Computed values

r2SCAN run on Ag4(SeO4)Te in P213 finished: cell volume V = 701.6 Å³, number of formula units Z = 4
MACE-MPA-0 (machine-learned potential) run on CrUBa₂O₆ in Fm3̄m, no. 225 finished: cell volume V = 591.9 Å³, number of formula units Z = 4
PET-OMat-S (machine-learned potential) run on PbCdCa in P6̄2m, no. 189 finished: cell volume V = 260.2 Å³, number of formula units Z = 3, volume per atom = 28.91 Å³
r²SCAN+rVV10 run on Be₇HgTe₈ in R3m, no. 160 finished: cell volume V (hexagonal axes) = 1145 Å³, number of formula units Z = 3